Calculations on PuTh2Na3N6 (space group C2/m) with DFT-r2SCAN yield a magnetic moment on the plutonium atom of 1.45 Bohr magnetons.